Y2AgCuO4 (Amm2) by PET-MAD, harmonic, on a structure that the potential relaxed and DFT didn't -> lowest optical phonon at Γ (negative if imaginary) by a learned potential -26 cm⁻¹, highest phonon at Γ without the LO shift by a learned potential 588 cm⁻¹, lowest phonon among the waves that double the cell (negative if imaginary) by a learned potential -154 cm⁻¹, most imaginary phonon (negative, or 0 if there is none) by a learned potential -154 cm⁻¹, top of the phonon spectrum by a learned potential 656 cm⁻¹